LaNbO3(TeO3) [P-1], electrons by r2SCAN + SOC (remark: The electrons are so heavy that they may hop rather than move in bands, which the calculation assumes) → largest ratio of power factor to scattering time at 300 K 5.8 ×10¹⁰ W/(m K² s), largest ratio of power factor to scattering time at 600 K 5.9 ×10¹⁰ W/(m K² s), largest ratio of power factor to scattering time at 900 K 6.4 ×10¹⁰ W/(m K² s)
LuBiCd2O6 [R-3] by HSE06 → theoretical minimum direct band gap 2.52 eV, theoretical E_g^SOC 2.53 eV, theoretical smallest same-k valence-to-conduction gap with SOC 2.53 eV
Sc3Rh2PtGa3 [P-62m] by r2SCAN → electronic density of states at the Fermi level N(E_F) 0.64 per eV per atom
FrPb2Cl5 [I4/mcm] by r2SCAN+rVV10 → principal component of the electric field gradient at the francium site -0.81 ×10²¹ V/m², francium electric field gradient (EFG) asymmetry parameter 0.00, principal component of the electric field gradient at the lead site 14.5 ×10²¹ V/m², lead electric field gradient (EFG) asymmetry parameter 0.92
Ti2CS MAX phase by AM05 → elastic constant C33 381 GPa, elastic constant C44 181 GPa, elastic constant C66 126 GPa
BiIn2SbO8 [Cmmm] by HSE06 → theoretical band gap E_g 1.33 eV
TlPbRuCl6 [P-31c] by r2SCAN+rVV10 → absolute difference between majority- and minority-spin VBM energies 0.33 eV, spin splitting between the conduction band edges 1.16 eV
Ca2RhPtP2 [Pmc2_1] by r2SCAN → bulk modulus B 100 GPa
La2SeS [R-3m] by r2SCAN+rVV10 → formation energy per atom -2.37 eV/atom
FeAuO3 [C2/m] by r2SCAN+U → C46 14.2 GPa
Sr2MnBr6 [R-3] by rev-vdW-DF2 → formation energy per atom -1.89 eV/atom
RbSrAsS4 [P2_1/m] by r2SCAN+rVV10 → Sr quadrupolar coupling magnitude 24.7 MHz, highest pure quadrupole resonance frequency of strontium 3.90 MHz, principal component of the electric field gradient at the arsenic site 1.44 ×10²¹ V/m², arsenic electric field gradient (EFG) asymmetry parameter 0.04, As quadrupolar coupling magnitude 10.8 MHz, highest pure quadrupole resonance frequency of arsenic 5.42 MHz